Calculated properties

According to r2SCAN+U, the (100) surface plane of iridium vanadium oxide (IrV₃O₉) [C2/c] (outermost layer half a plane of Ir, subsurface O, from the bulk band edges) has a VBM depth below vacuum of 6.67 eV. At the PBEsol level, Ti₂NiAu intermetallic [P4mm] shows a lowest optical phonon frequency at Γ (imaginary shown as negative) of 129.6 cm⁻¹, a phonon-limited in-plane resistivity ρab at 300 K of 19.49 μΩ cm, a phonon-limited resistivity along the c axis at 300 K of 31.59 μΩ cm, a λ of 0.274 and an average distance an electron travels between collisions at 300 K of 6.248 nm. At the r2SCAN+U level, Sr₂Cr₂F₁₀·H₂O [Cmce] shows a T_MFA of 21 K, a Curie-Weiss temperature θCW of -9.6 K, a magnon band width of 3.6 meV and a largest spin-wave velocity of 2.1 km s⁻¹. At the HSE06 level, an Al-for-Be substitution in cadmium beryllium telluride (Cd₃BeTe₄) [I4̄2m] shows a (1+/0) defect level above the top of the valence band of 2.05 eV and a (1+/0) defect level below the bottom of the conduction band of 0.02 eV. According to r²SCAN, titanium tin oxide (TiSn₂O₄) [P4₂/mbc] has an E_f of -2.20 eV/atom. According to r2SCAN+rVV10, a neutral vacancy on the Bi sublattice in barium bismuth indium selenide (Ba₂BiInSe₅) [Cmc2₁] (Bi-rich) has a formation enthalpy of 3.41 eV. According to HSE06+D3, C15 LuRh₂ has a magnetic moment of 0.00 Bohr magnetons per atom. According to r²SCAN, CaCoGa₆ intermetallic [P4/mmm] has an average Ca Bader charge of 1.37 e, an average Co Bader charge of -0.58 e and an average Ga Bader charge of -0.13 e. According to r²SCAN, La₁₂Co₅Bi intermetallic [Immm] has a T_MFA of 321 K and a Curie-Weiss temperature θCW of 265 K. According to r2SCAN+rVV10, Cs2MgZnP2 [Ibam] has an absolute value of the nuclear quadrupole coupling constant of magnesium of 3.98 MHz, a highest Mg NQR frequency of 1.15 MHz, a zz component of the Zn electric-field-gradient tensor in its principal axis system of -1.00 ×10²¹ V/m², a ηQ(Zn) of 0.81, an absolute value of the nuclear quadrupole coupling constant of zinc of 2.94 MHz and a highest Zn NQR frequency of 0.803 MHz. At the r2SCAN+rVV10 level, Cs13Nb2In6As10 [P-1] shows a mh* (27° from a*) of 6.2 m_0, a m*h (11° off [11̄1]) of 7.1 m_0 and an effective hole mass along a direction 16 degrees from the crystallographic b axis of 21 m_0. At the r²SCAN level, Sc₂Ni₃ intermetallic [Immm] shows an average Sc Bader charge of 1.52 e and an average Ni Bader charge of -1.01 e.